{"formula": "HgZnTe2", "sg": "Cm", "case": "holes", "xc": "r2SCAN + spin-orbit coupling", "remark": "The undoped crystal's own electrons and holes change the coefficient by 10 μV/K or more up to 10¹⁸ per cm³ at 600 K and up to 10¹⁹ at 900 K, and the second set's often at heavier doping and lower temperature too. Those values, of which some even have their sign reversed, hang on the gap, and on giving electrons and holes the same relaxation time. r2SCAN usually makes a gap too narrow. HSE06 gives these bands a gap of 0.72 eV", "S at carrier concentration 1e+18 cm⁻³ and T = 900 K [μV K⁻¹]": -83, "S at carrier concentration 1e+19 cm⁻³ and T = 900 K [μV K⁻¹]": 313, "S at carrier concentration 1e+20 cm⁻³ and T = 900 K [μV K⁻¹]": 212, "S at carrier concentration 1e+21 cm⁻³ and T = 900 K [μV K⁻¹]": 78}
{"formula": "LaPd8Bi2", "sg": "Immm", "xc": "r²SCAN", "reflectivity at 450 nm [%]": 49, "reflectivity at 550 nm [%]": 54, "reflectivity at 633 nm [%]": 62, "reflectivity at 650 nm [%]": 63}
{"formula": "Ba3 Nb2 O9 Sr1", "sg": "P6_3/m", "xc": "HSE", "calculated smallest direct gap [eV]": 5.19, "calculated band gap with SOC [eV]": 5.17}
{"formula": "Ir1 Sc1 Y1", "sg": "P-62m", "xc": "r²SCAN", "average Bader volume of Y [Å³]": 16.3, "average Bader volume of Sc [Å³]": 12.1, "average Bader volume of Ir [Å³]": 36.8}
{"formula": "Ba2SrPt7B2", "sg": "R-3m", "xc": "r²SCAN", "K_0 [GPa]": 128}
{"formula": "Ag2 Bi1 Ga1 Se4", "sg": "I-4", "case": "at the lattice parameters of Ag2InGaSe4", "xc": "r²SCAN", "minimum optical phonon frequency ω_min at the Γ point (imaginary modes negative) [1/cm]": -28.38}
{"formula": "Cd1 Se2 Te3 Zn4", "sg": "R3m", "case": "ε = +2% along [1-100], all other strain components zero", "xc": "HSE", "avg. NN distance r_NN [Å]": 2.587, "min. Te–1NN distance [Å]": 2.654, "maximum distance from Te to its first-shell neighbors [Å]": 2.820}
{"formula": "SrSnSO6", "sg": "P312", "xc": "SevenNet-l3i5+D3(BJ) (machine-learned potential)", "minimum optical phonon frequency ω_min at the Γ point (imaginary modes negative) [1/cm]": 110.2}
{"formula": "As2 Ba1 O8 Ti1", "sg": "P-3", "xc": "GGA-PBEsol", "calculated bandgap energy [eV]": 2.77}
{"formula": "orthorhombic BeSiN2", "sg": "Pna21", "case": "Li on Be's site", "xc": "r2SCAN with HSE06 band edges", "remark": "further charges may be stable", "ZPL energy for electron capture by the 0 charge state [eV]": 5.24, "E_rel (e⁻ capture at q = 0) [eV]": 0.83, "average phonon energy for electron capture in charge state 0 [meV]": 97, "HR factor S, lower limit (e⁻ capture, charge state 0)": 8.5, "classical activation energy for non-radiative electron capture by a centre of charge 0 [eV]": 5.85, "E_em (radiative e⁻ capture, initial charge 0) [eV]": 4.41}
{"formula": "SnO(001)/Cu2ZnSiTe4(001) interface", "xc": "r2SCAN+rVV10", "work of separation [J m⁻²]": 0.364, "minimum atom–atom distance between film and substrate [Å]": 2.54, "interface dipole Δ [eV]": -0.581}
{"formula": "Ba5 Bi4", "sg": "Cmce", "xc": "r2SCAN shifted to the HSE06 gap + spin-orbit coupling", "long-wavelength limit of the optical refractive index n_∞": 3.65, "high-frequency relative permittivity": 13.3, "real refractive index (589 nm)": 3.27, "Δn (long-wavelength limit)": 0.061, "birefringence at a wavelength of 589 nm": 0.267, "absorption threshold for vertical transitions at α = 1 μm⁻¹ [eV]": 0.58}
{"formula": "Cd2 Pb2 Se3 Te1", "sg": "P3m1", "xc": "PBEsol+U", "calculated bandgap energy [eV]": 0.62}
{"formula": "Mg1 Tl1 Y1", "sg": "P-62m", "case": "negative charge carriers (e⁻)", "xc": "HSE06 + spin-orbit coupling", "S at carrier concentration 1e+18 cm⁻³ and T = 900 K [μV K⁻¹]": -31, "S at carrier concentration 1e+19 cm⁻³ and T = 900 K [μV K⁻¹]": -32, "S at carrier concentration 1e+20 cm⁻³ and T = 900 K [μV K⁻¹]": -41, "S at carrier concentration 1e+21 cm⁻³ and T = 900 K [μV K⁻¹]": -67}
{"formula": "N1 O2 Sm1 Ti1", "sg": "Pmn2_1", "xc": "HSE", "remark": "4f levels left out", "calculated bandgap energy [eV]": 2.70}
{"formula": "Li2BaZn", "sg": "R3m", "case": "(0001) surface, slab: large", "xc": "learned potential, on a structure that it relaxed and DFT didn't", "hydrogen adsorption energy predicted by a machine-learning interatomic potential on a structure optimised by the potential rather than by DFT [eV]": -0.553, "CO adsorption energy E_ads by machine-learned force field (MLFF-optimised geometry, not re-optimised with DFT) [eV]": -0.91, "E_ads(H) − E_ads(CO) (ML potential energies and geometry, not DFT-relaxed) [eV]": 0.35}
{"formula": "Zr2TcIn", "sg": "P4/mmm", "case": "(001) surface", "xc": "r²SCAN", "surface energy γ [J m⁻²]": 1.35}
{"formula": "Ga1 La5 Se8", "sg": "I-4", "case": "holes", "xc": "HSE06 + spin-orbit coupling", "S at carrier concentration 1e+18 cm⁻³ and T = 300 K [μV K⁻¹]": 536, "S at carrier concentration 1e+19 cm⁻³ and T = 300 K [μV K⁻¹]": 340, "S at carrier concentration 1e+20 cm⁻³ and T = 300 K [μV K⁻¹]": 163, "S at carrier concentration 1e+21 cm⁻³ and T = 300 K [μV K⁻¹]": 33}
{"formula": "Al1 O6 Ru1 Sr2", "sg": "Fm-3m", "case": "+2% (001) biaxial strain", "xc": "LDA", "remark": "not the ground state", "DOS within ~0.2 eV of E_F [states/eV per atom]": 0.521, "spin polarization near E_F [%]": -3.20, "largest atomic spin magnetic moment [μB]": 0.989}
{"formula": "Ag1 In2 P1 Se2", "sg": "I-4m2", "case": "+1% (001) biaxial strain", "xc": "r²SCAN", "strain-induced change in total energy [meV/atom]": 0.983, "direction-averaged in-plane stress σ_ip (positive for tension) [GPa]": 0.572}
{"formula": "Au1 Ga2 Ti1", "sg": "P4/mmm", "xc": "r²SCAN", "absorptive part of the interband relative permittivity at 0.5 eV": 30, "absorptive part of the interband relative permittivity at 0.75 eV": 27, "absorptive part of the interband relative permittivity at 1 eV": 22, "absorptive part of the interband relative permittivity at 1.25 eV": 22, "absorptive part of the interband relative permittivity at 1.5 eV": 23, "absorptive part of the interband relative permittivity at 2 eV": 19}
{"formula": "SrP3", "sg": "C2/m", "case": "electrons", "xc": "HSE06 + spin-orbit coupling", "S at carrier concentration 1e+18 cm⁻³ and T = 300 K [μV K⁻¹]": -268, "S at carrier concentration 1e+19 cm⁻³ and T = 300 K [μV K⁻¹]": -116, "S at carrier concentration 1e+20 cm⁻³ and T = 300 K [μV K⁻¹]": -42}
{"formula": "C2 Hf4 S1 Sb1", "sg": "P-6m2", "case": "121Sb Mössbauer spectrum", "xc": "r²SCAN", "δ_IS (Sb, rel. to InSb) [mm/s]": 0.55, "quadrupole coupling eQV_zz at the Sb site [mm/s]": 6.45, "electric field gradient V_zz at Sb [×10²¹ V/m²]": -14.7, "asymmetry parameter of the electric field gradient at Sb": 0.00}
{"formula": "YAu2Ga3", "sg": "C2/m", "xc": "r²SCAN", "modulus of rigidity (G) [GPa]": 28.8, "Young's modulus E [GPa]": 78.4, "ν": 0.36, "mass per unit volume [g/cm3]": 10, "bulk modulus [GPa]": 92.8, "universal elastic anisotropy (A_U)": 0.98}
{"formula": "HfSe3 (hafnium triselenide)", "sg": "P2_1/m", "case": "Au(Hf) center, 1 out of 8", "xc": "r2SCAN+rVV10", "DOS within ~0.4 eV of E_F [states/eV per atom]": 0.197}
{"formula": "SrCrP2O7", "sg": "P21/c", "xc": "r2SCAN+U", "formation energy [eV atom⁻¹]": -2.75}
{"formula": "Cs2 Pd3 S4", "sg": "Fmmm", "case": "calculated at 600 K", "xc": "r2SCAN+rVV10", "median speed of heat-carrying phonons along the highest-κ direction [km/s]": 1.5, "median lifetime of the phonons responsible for heat conduction along the easiest heat-flow direction [ps]": 3.4}
{"formula": "Al4 As1 In1 P4(010) slab", "sg": "Imm2", "case": "d_slab = 7.9 Å", "xc": "HSE", "surface electron affinity [eV]": 4.08}
{"formula": "As1 Ca4 O1 P1", "sg": "I4mm", "case": "La(Ca) center, position 2a, x/a = 0, y/b = 0, z/c = 0.35", "xc": "r2SCAN with HSE06 band edges", "(+/0) donor level above the valence band [eV]": 2.02, "donor ionization energy (+/0) [eV]": 0.01}
{"formula": "Al1 In1 Rb2 Sn4(201) slab", "sg": "P2_1", "xc": "r²SCAN", "surface energy γ [J m⁻²]": 0.42}
{"formula": "scheelite-type LiBiF4", "xc": "HSE", "high-frequency relative permittivity": 2.68, "optical refractive index": 1.64, "linear birefringence": 0.077, "reflectance R (hν < E_g)": 0.058, "α_el [Å³ per formula unit]": 6.68}
{"formula": "Hf1 Mg1 Y2", "sg": "P4/mmm", "xc": "r²SCAN", "optical absorption per unit volume of a small spherical particle in water between 400 and 700 nm [μm²/μm³]": 20, "optical absorption per unit volume of a small spherical particle in water between 700 and 1350 nm [μm²/μm³]": 5.8}